Computed values

CdPd(CN)6 (Fm-3m) by DFT (r2SCAN) -> volume 23.6 Å³ per atom
Pd3PtB (Imma) by DFT (r2SCAN) -> states at Fermi level with spin-orbit coupling 0.34 per eV per atom
AgCaYF6 (P3) by DFT (r2SCAN) -> lowest optical phonon at the zone centre (negative if imaginary) 14.33 cm⁻¹, mean electronic relative permittivity 2.658, long-wavelength refractive index (mean over directions) 1.630, birefringence (extraordinary less ordinary index) 0.019
YNi12B6 (R-3m) by DFT (r2SCAN) -> resistivity rise at 300 K 0.41 % per K, resistivity at 77 K 2.6 μΩ cm, resistivity of 8nm wire along best of three axes at 300 K 33 μΩ cm, current weighted mean free path at 300 K 6.1 nm, Drude lifetime at 300 K 18 fs, electronic thermal conductivity by Wiedemann Franz at 300 K 30 W/(m K)
Sr2Au5Zn2 (P4/mmm) by DFT (r2SCAN) -> resistivity times mean free path along worst axis 21.1 ×10⁻¹⁶ Ω m²
TiAl in contact with InAs (100) by DFT (r2SCAN) -> interface energy 0.31 J/m²
Pb2ZnSn2S5 (R-3m), at the lattice parameters of Pb2CdSn2S5 by DFT (r2SCAN) -> theoretical band gap 0.23 eV
Hg2NiTeO6 (R-3) by r²SCAN+U -> magnetic moment 0.00 μB per atom
amorphous HfSiO4, P on Hf's site, mean over sites by hybrid DFT (HSE06) (remark: this method failed its lab check; a learned potential made the glass) -> transition level above valence band (+1/0) 4.77 eV, transition level below conduction band (+1/0) 1.17 eV, transition level above valence band (0/-1) 2.74 eV, transition level below conduction band (0/-1) 3.20 eV, transition level above valence band (+1/-1) 3.75 eV, transition level below conduction band (+1/-1) 2.19 eV
Rb3PbPu3S8 (R-3m) by r²SCAN+rVV10 -> states at the Fermi level 0.56 per eV per atom
C30H28Co2N6O10 (P-1), (10-1) surface, ending in H (out of C3H3) over O (out of CNO), half a plane of H, H, O, H (out of CH), N (out of CNO), O (out of C2O), CoH (out of CoHN2), CH (out of C3H3), C2O (out of C2H3O), 2 C, CH (out of CH2) and C, from the bulk band edges by hybrid DFT (HSE06) -> surface ionization energy 5.42 eV
Mn6RuIr (P4/m) by DFT (r2SCAN) -> nearest neighbours (Mn–Mn) 2.62 Å, nearest neighbours (Mn–Ir) 2.67 Å, nearest neighbours (Mn–Ru) 2.67 Å